r2SCAN+D3(BJ) run on Zr5S2Se4Te4 (space group P3m1) finished: enthalpy of formation = -1.42 eV/atom
r²SCAN run on delta-V2LiO5 (space group Cmcm) finished: enthalpy of formation = -2.56 eV/atom